Within r²SCAN + spin-orbit coupling, Se4SnSr2 [P21/m, no. 11] is found to have a valence-band spin splitting of 0.00 meV, a coefficient α of the SOC-induced valence-band spin splitting of 0.00 eV Å, a spin splitting ΔCB of 0.00 meV and a spin-splitting parameter α of the conduction band of 0.00 eV Å. BiInSn2 [I-42d, no. 122] was studied in r²SCAN+rVV10, where its L* (CIELAB colour) equals 73, its CIELAB a* (+ red, − green) equals 0.00, its b* equals -1 and its CIELAB chroma C* equals 1. Substitutional N on the O site in Be2K2Na4O5 [P42/mnm, no. 136] (8j, frac. coords. 0.23 0.23 0.36) was studied in HSE06, where its charge-state transition level (+/0) referenced to the VBM equals 0.28 eV, its charge-state transition level (+/0) under the CBM equals 3.87 eV, its charge-state transition level (0/-) referenced to the VBM equals 3.19 eV and its charge-state transition level (0/-) under the CBM equals 0.96 eV. Within PBEsol on HSE06 bands + spin-orbit coupling, AlInN2 [Pmc21, no. 26] (-0.8% equibiaxial strain in (010)) is found to have a direction-averaged μe at 300 K of 705.4 cm²/Vs, an average electron mobility in the strained plane at 300 K of 664.7 cm²/Vs, a μn (300 K, normal to strain plane) of 786.9 cm²/Vs, a μp at 300 K (isotropic average) of 41.88 cm²/Vs, an average hole drift mobility in the plane of strain at 300 K of 56.60 cm²/Vs and a μp normal to the strained plane at 300 K of 12.43 cm²/Vs. Within r2SCAN, LaPd2H3 [Cc] is found to have an electron band mass of 0.67 m_0. Within r2SCAN, Al8Fe4Sm [I4/mmm, no. 139] is found to have a reflectivity (450 nm) of 47 %, a reflectivity (550 nm) of 47 %, a reflectivity (633 nm) of 52 % and a reflectivity (650 nm) of 53 %. InLuO3 [Pnma, no. 62] was studied in r2SCAN, where its mean atomic volume equals 12.6 A^3/atom. A neutral Mo monovacancy in Al18Mg3Mo2 [Fd-3m, no. 227] (μ_Mo at the Mo-rich limit) was studied in r2SCAN, where its energy of formation with atoms fixed at their unrelaxed positions equals 2.72 eV and its variation of the total magnetic moment equals 0.0 Bohr magnetons. antiperovskite Mn3NRh was studied in r2SCAN, where its net magnetic moment μ equals 0.00 Bohr magnetons per atom. Within r2SCAN, the (001) surface of tripotassium hydrogen diselenate (K3HSe2O8) [C2/c, no. 15] (top layer half a plane of K, then K and 2 O) is found to have a surface energy γ̄ (mean of top and bottom surfaces) of 0.28 J m-2, an occupied surface-state energy relative to the VBM of 0.48 eV and an average isotropic surface stress (positive = tensile) of 0.1 N/m. Within r²SCAN with HSE06 band edges, substitutional Mg on the In site in double perovskite InO6Sr2Ta (under the most favorable growth conditions for the defect) is found to have a formation energy in the -1 charge state with the Fermi level at the valence band maximum of 2.12 eV. Within r2SCAN, Ca2MgAu4Zn3 [P-4m2] is found to have a spectral width of the hyperbolic regime of 0.00 eV and an avg. Im ε_inter for λ from 800 to 2500 nm of 53. CoFe4Pd15 [P4/mmm, no. 123] was studied in r2SCAN, where its electric field gradient Vzz at Co equals -4.61 ×10²¹ V/m², its η of the EFG at Co equals 0.00, its Co quadrupolar coupling constant CQ (absolute value) equals 46.8 MHz and its highest zero-field quadrupole resonance frequency of the Co nuclei equals 10.0 MHz. K2C6O4Br2·2H2O [P21/c, no. 14] was studied in r²SCAN+rVV10, where its bulk-to-shear modulus ratio equals 2.03, its longitudinal elastic wave velocity (vl) equals 3.88 km/s, its vt equals 2.12 km/s, its average sound velocity equals 2.36 km/s, its Debye temperature TD equals 300 K and its minimum lattice thermal conductivity equals 0.82 W/(m K). Within rVV10, Se4TaTe2Zr2 [C2/m, no. 12] is found to have a ⟨d⟩ from the Zr site to its 6 NNs of 2.787 Å. Within r2SCAN, CuNiS4Sb [Imma, no. 74] is found to have a Ni quadrupolar coupling constant CQ (absolute value) of 8.94 MHz, a highest zero-field quadrupole resonance frequency of the Ni nuclei of 4.49 MHz, an electric field gradient Vzz at Sb of -9.64 ×10²¹ V/m², a η of the EFG at Sb of 0.24, a Sb quadrupolar coupling constant CQ (absolute value) of 127 MHz and a highest zero-field quadrupole resonance frequency of the Sb nuclei of 37.6 MHz. BaCuSe3Y [Cmcm, no. 63] was studied in r²SCAN+rVV10 and r²SCAN, where its main Raman peak position equals 57 cm^-1, its percentage contribution of the strongest mode to the total integrated Raman intensity equals 22, its scattering efficiency of the strongest Raman-active phonon equals 220 ×10⁻⁹ per cm per sr, its differential Raman cross section per unit volume summed over all lines equals 1000 ×10⁻⁹ per cm per sr and its average electronic dielectric constant equals 6.76. The (100) surface of Ga3Y4Zn [Imm2, no. 44] (d_slab = 9.9 Å) was studied in r²SCAN+rVV10, where its surface energy per unit area equals 1.44 J m-2. Within r²SCAN+rVV10 and PBEsol+U, AgMnInTe3 [Cm] (remark: signs depend on the cell's orientation) is found to have a piezoelectric stress constant (e11) of -0.09 C/m2, a piezoelectric stress constant (e12) of 0.00 C/m2, a piezoelectric stress constant (e13) of 0.02 C/m2, a piezoelectric stress constant (e15) of 0.06 C/m2, a piezoelectric stress constant (e24) of -0.02 C/m2 and a piezoelectric stress constant (e26) of 0.01 C/m2. Within r²SCAN+U+rVV10, K3CuCl5 [I422] is found to have a Curie transition temperature of 0.66 K, a mean-field ordering temperature of 1.0 K, a Weiss constant θ of 1.0 K, an energy span of the magnon dispersion of 1.2 meV, a spin wave stiffness D of 2.9 meV Å² and an exchange stiffness A of 0.00 pJ/m. Within r2SCAN, TaW4 [I4/m] is found to have an energy of adsorption of H2O (r²SCAN meta-GGA) of -0.89 eV, an energy of adsorption of NH3 (r²SCAN meta-GGA) of -1.25 eV and a H2O adsorption energy minus NH3 adsorption energy with the r2SCAN meta-GGA functional of 0.364 eV. Within PBEsol+DMFT, CoHfSi [Pnma, no. 62] (sheared by +3.6% between the [001] and [100] axes) is found to have a max. long-lived d moment (PM state) of 0.167 Bohr magnetons, a highest instantaneous on-site magnetic moment of the d electrons of 1.404 Bohr magnetons and a QP mass enhancement of 1.208. Cd5SeTe4 [P3m1, no. 156] was studied in r²SCAN + spin-orbit coupling (remark: The undoped crystal's own electrons and holes change the coefficient by 10 μV/K or more up to 10¹⁹ per cm³ at 900 K, and the second set's often at heavier doping and lower temperature too. Those values hang on the gap, and on giving electrons and holes the same relaxation time. r2SCAN usually makes a gap too narrow. HSE06 gives these bands a gap of 0.89 eV), where its relaxation-time-normalized electrical conductivity of the undoped crystal at 300 K equals 1.4e-05 ×10¹⁸ per Ω m s, its relaxation-time-normalized electrical conductivity of the undoped crystal at 600 K equals 0.0079 ×10¹⁸ per Ω m s and its relaxation-time-normalized electrical conductivity of the undoped crystal at 900 K equals 0.083 ×10¹⁸ per Ω m s. Within r²SCAN+rVV10 with HSE06 band edges, Pnma Ca2Ge(100) on I41/amd ScVO4(110) is found to have an Ev(Ca2Ge) - Ev(ScVO4) of 3.80 eV and an Ec(Ca2Ge) - Ec(ScVO4) of 0.35 eV. Within r2SCAN, RhSe2 [Pnma] is found to have a Rh 4d orbital occupancy per atom of 8.0, a Rh 4d-band center vs. EF (occupied states) of -3.21 eV, a Se 4p orbital occupancy per atom of 4.2 and a Se 4p-band center vs. EF (occupied states) of -4.05 eV. Within r2SCAN, Au8Mg [I4/mmm, no. 139] is found to have an unscreened Drude plasma energy of 7.53 eV, a lowest unscreened intraband plasma energy over electric-field directions of 7.42 eV, a localised surface plasmon Q factor (−ε1/ε2) for 633 nm light of 3.3, an absorptance averaged over the solar spectrum in the opaque limit of 21 %, a visible transmittance T_vis at a film thickness of 10 nm of 56 % and a spectral width of the hyperbolic regime of 0.00 eV. Within PBEsol+DMFT at 600 K with a fixed double counting, paramagnetic, Fe2Zn3 [I4/mmm, no. 139] is found to have an Eg (DMFT, paramagnetic) of 0.0 eV, a largest DMFT instantaneous on-site magnetic moment (z component) of 2.35 Bohr magnetons and a largest long-time local moment (z component, paramagnetic DMFT) of 1.94 Bohr magnetons. AuLa4 [I4/mmm, no. 139] was studied in r2SCAN, where its net magnetic moment μ equals 0.19 Bohr magnetons per atom. Within PBEsol, a neutral Ge monovacancy (site 3 of 4) in Ge6SiSn [Amm2, no. 38] (32-atom simulation cell, with respect to the elemental phases) (remark: doubtful) is found to have a formation energy E_f of 2.51 eV. Within r2SCAN, a neutral N monovacancy in HfNZr2 [Cmc21, no. 36] (32-atom supercell) is found to have an average outward breathing displacement of the defect's nearest neighbours of 0.049 Å and a maximum atomic displacement in the host lattice of 0.076 Å. Substitutional In on the Ga site adjacent to a Ga monovacancy in ZB gallium arsenide was studied in HSE06 (remark: In_Ga–v_Ga can rearrange into a lower defect; shallow levels aren't counted), where its maximum stable charge equals 0 e and its most negative thermodynamically stable charge state equals -3 e. Within LDA, SrPd5 [F-43m] is found to have a calculated energy band gap of 0.00 eV.